DFT results

Task: estimate the r²SCAN result for wurtzite gallium antimonide (P63mc, hexagonal).
Answer: density 5.518 g/cm³, mean distance to the nearest neighbour 2.652 Å, lattice constant a 4.321 Å, lattice constant c 7.127 Å and shortest distance from Ga to another atom 2.652 Å
As measured, GaSb (F-43m) has a density of 5.61 g/cm³ (300 K).

Task: estimate the r²SCAN result for Ir5TiMg2Si2 (P4/mbm, tetragonal).
Answer: mean interband ε2 from 800 to 2500 nm 28

Task: estimate the r2SCAN+U and HSE06 result for WFeZn2O6 (P1, triclinic) (remark: signs depend on the cell's orientation).
Answer: piezoelectric stress coefficient (e11) -0.43 C/m², piezoelectric stress coefficient (e12) 0.43 C/m², piezoelectric stress coefficient (e13) 0.06 C/m², piezoelectric stress coefficient (e14) -0.22 C/m², piezoelectric stress coefficient (e15) 0.64 C/m² and piezoelectric stress coefficient (e16) 0.08 C/m²

Task: estimate the HSE06 result for CoNb2 (I4/mcm, tetragonal).
Answer: formation energy 0.04 eV/atom